First-principles data

## C7H3KN2O6 (C2/c)
r2SCAN+rVV10 results
density-of-states mass of conduction electrons: 6.0 m₀
CB effective density of states at 300 K: 3.7e+20 per cm³
gap to the next-higher conduction band: 0.12 eV
hole effective mass m_p*: 44 m₀
density-of-states mass m_d* for holes: 21 m₀
effective density of states for holes at T = 300 K: 2.3e+21 per cm³

## TlAgICl (P3m1)
r2SCAN+rVV10 results
density-of-states mass of conduction electrons: 0.39 m₀
CB effective density of states at 300 K: 6.2e+18 per cm³
gap to the next-higher conduction band: 2.32 eV
hole effective mass m_p*: 1.4 m₀
density-of-states mass m_d* for holes: 4.0 m₀
effective density of states for holes at T = 300 K: 2e+20 per cm³

## FrTa(AsO4)2 (C2/m)
r2SCAN results
density-of-states mass of conduction electrons: 2.2 m₀
CB effective density of states at 300 K: 8.1e+19 per cm³
gap to the next-higher conduction band: 0.68 eV
hole effective mass m_p*: 5.5 m₀
density-of-states mass m_d* for holes: 6.1 m₀
effective density of states for holes at T = 300 K: 3.8e+20 per cm³

## C34H32N4O8Zn2 (P-1)
r2SCAN+rVV10 results
density-of-states mass of conduction electrons: 16 m₀
CB effective density of states at 300 K: 1.6e+21 per cm³
gap to the next-higher conduction band: 0.17 eV
hole effective mass m_p*: 42 m₀
in-plane effective mass of holes: 32 m₀
density-of-states mass m_d* for holes: 18 m₀

## IrAsP (P21/c)
r2SCAN results
density-of-states mass of conduction electrons: 1.1 m₀
CB effective density of states at 300 K: 3e+19 per cm³
gap to the next-higher conduction band: 0.71 eV
hole effective mass m_p*: 0.37 m₀
density-of-states mass m_d* for holes: 1.1 m₀
effective density of states for holes at T = 300 K: 3.1e+19 per cm³

## UB4O8 (C2/c)
r2SCAN+U results
density-of-states mass of conduction electrons: 9.8 m₀
CB effective density of states at 300 K: 7.7e+20 per cm³
ΔE to next CB (same spin): 0.15 eV
energy separation to the opposite-spin conduction band minimum: 1.16 eV
hole effective mass m_p*: 3.1 m₀
density-of-states mass m_d* for holes: 2.4 m₀

## ordered CsBeAs0.5P0.5 (Cm)
r2SCAN+rVV10 results
density-of-states mass of conduction electrons: 2.9 m₀
CB effective density of states at 300 K: 1.3e+20 per cm³
gap to the next-higher conduction band: 0.19 eV
hole effective mass m_p*: 0.48 m₀
density-of-states mass m_d* for holes: 3.5 m₀
effective density of states for holes at T = 300 K: 1.6e+20 per cm³

## Cs2KF3 (Immm)
r2SCAN results
density-of-states mass of conduction electrons: 0.45 m₀
CB effective density of states at 300 K: 7.7e+18 per cm³
gap to the next-higher conduction band: 0.92 eV
hole effective mass m_p*: 2.4 m₀
density-of-states mass m_d* for holes: 9.5 m₀
effective density of states for holes at T = 300 K: 7.3e+20 per cm³

## bismuth scandate (BiScO3) (Pnma)
r2SCAN results
density-of-states mass of conduction electrons: 0.57 m₀
CB effective density of states at 300 K: 1.1e+19 per cm³
gap to the next-higher conduction band: 0.57 eV
hole effective mass m_p*: 3.7 m₀
density-of-states mass m_d* for holes: 3.9 m₀
effective density of states for holes at T = 300 K: 2e+20 per cm³

## triclinic bikitaite (Li2Al2Si4O11(OH)2·H2O)
r2SCAN results
density-of-states mass of conduction electrons: 0.53 m₀
CB effective density of states at 300 K: 9.8e+18 per cm³
gap to the next-higher conduction band: 2.15 eV
density-of-states mass m_d* for holes: 15 m₀
effective density of states for holes at T = 300 K: 1.5e+21 per cm³
ΔE(VB1–VB2): 0.24 eV

## ordered Rb1.5K0.5AuAs (Pm)
r2SCAN+rVV10 results
density-of-states mass of conduction electrons: 0.42 m₀
CB effective density of states at 300 K: 6.9e+18 per cm³
gap to the next-higher conduction band: 0.45 eV
hole effective mass m_p*: 2.4 m₀
density-of-states mass m_d* for holes: 2.4 m₀
effective density of states for holes at T = 300 K: 9.3e+19 per cm³

## Ba3CrSn2O9 (C2/m)
r2SCAN+U results
density-of-states mass of conduction electrons: 6.6 m₀
CB effective density of states at 300 K: 4.3e+20 per cm³
ΔE to next CB (same spin): 1.58 eV
hole effective mass m_p*: 5.3 m₀
density-of-states mass m_d* for holes: 5.1 m₀
effective density of states for holes at T = 300 K: 2.9e+20 per cm³

## Cs2SrMgF6 (P4/mmm)
r2SCAN results
density-of-states mass of conduction electrons: 0.46 m₀
CB effective density of states at 300 K: 7.8e+18 per cm³
gap to the next-higher conduction band: 1.13 eV
hole effective mass m_p*: 21 m₀
density-of-states mass m_d* for holes: 31 m₀
effective density of states for holes at T = 300 K: 4.4e+21 per cm³

## Ac5Nb2O12 (C2/m)
r2SCAN results
density-of-states mass of conduction electrons: 7.0 m₀
CB effective density of states at 300 K: 4.6e+20 per cm³
ΔE to next CB (same spin): 0.28 eV
hole effective mass m_p*: 15 m₀
density-of-states mass m_d* for holes: 10 m₀
effective density of states for holes at T = 300 K: 8.2e+20 per cm³

## Ba3Y2O5Cl2 (I4/mmm)
r2SCAN results
density-of-states mass of conduction electrons: 0.65 m₀
CB effective density of states at 300 K: 1.3e+19 per cm³
gap to the next-higher conduction band: 0.33 eV
hole effective mass m_p*: 1.7 m₀
density-of-states mass m_d* for holes: 4.8 m₀
effective density of states for holes at T = 300 K: 2.6e+20 per cm³

## MgTiNi2Sb2 (I-42d)
r2SCAN results
density-of-states mass of conduction electrons: 2.2 m₀
CB effective density of states at 300 K: 8.2e+19 per cm³
gap to the next-higher conduction band: 0.00 eV
hole effective mass m_p*: 0.85 m₀
density-of-states mass m_d* for holes: 0.88 m₀
effective density of states for holes at T = 300 K: 2.1e+19 per cm³

## ordered Rb0.5Na0.5CuF4 (I-4)
r2SCAN results
density-of-states mass of conduction electrons: 14 m₀
CB effective density of states at 300 K: 1.3e+21 per cm³
gap to the next-higher conduction band: 0.07 eV
hole effective mass m_p*: 16 m₀
density-of-states mass m_d* for holes: 20 m₀
effective density of states for holes at T = 300 K: 2.2e+21 per cm³

## NaSrPaO4 (Imma)
r2SCAN results
density-of-states mass of conduction electrons: 7.4 m₀
CB effective density of states at 300 K: 5e+20 per cm³
gap to the next-higher conduction band: 0.19 eV
hole effective mass m_p*: 5.8 m₀
density-of-states mass m_d* for holes: 8.7 m₀
effective density of states for holes at T = 300 K: 6.4e+20 per cm³

## SrV2O(PO4)2 (Pnma)
r2SCAN+U results
density-of-states mass of conduction electrons: 18 m₀
CB effective density of states at 300 K: 1.9e+21 per cm³
ΔE to next CB (same spin): 0.00 eV
energy separation to the opposite-spin conduction band minimum: 1.24 eV
hole effective mass m_p*: 4.3 m₀
density-of-states mass m_d* for holes: 3.7 m₀

## ZnMnPa2O8 (C2)
r2SCAN results
density-of-states mass of conduction electrons: 7.0 m₀
CB effective density of states at 300 K: 4.6e+20 per cm³
ΔE to next CB (same spin): 0.09 eV
hole effective mass m_p*: 5.0 m₀
density-of-states mass m_d* for holes: 5.1 m₀
effective density of states for holes at T = 300 K: 2.9e+20 per cm³

## calcium selenide (CaSe) (P63/mmc)
r2SCAN+rVV10 results
density-of-states mass of conduction electrons: 1.3 m₀
CB effective density of states at 300 K: 3.6e+19 per cm³
gap to the next-higher conduction band: 1.36 eV
hole effective mass m_p*: 0.66 m₀
density-of-states mass m_d* for holes: 1.0 m₀
effective density of states for holes at T = 300 K: 2.6e+19 per cm³

## CuMg2V2O8 (P21/c)
r2SCAN results
density-of-states mass of conduction electrons: 4.0 m₀
CB effective density of states at 300 K: 2e+20 per cm³
ΔE to next CB (same spin): 0.03 eV
energy separation to the opposite-spin conduction band minimum: 1.53 eV
hole effective mass m_p*: 22 m₀
density-of-states mass m_d* for holes: 16 m₀

## C10H10N8Ni (P-1)
r2SCAN+rVV10 results
density-of-states mass of conduction electrons: 9.9 m₀
CB effective density of states at 300 K: 7.8e+20 per cm³
ΔE to next CB (same spin): 0.14 eV
hole effective mass m_p*: 35 m₀
density-of-states mass m_d* for holes: 12 m₀
effective density of states for holes at T = 300 K: 1.1e+21 per cm³

## RbAl(SeO3)(SeO4) (R-3m)
r2SCAN results
density-of-states mass of conduction electrons: 1.1 m₀
CB effective density of states at 300 K: 2.7e+19 per cm³
gap to the next-higher conduction band: 0.22 eV
hole effective mass m_p*: 2.1 m₀
density-of-states mass m_d* for holes: 3.5 m₀
effective density of states for holes at T = 300 K: 1.6e+20 per cm³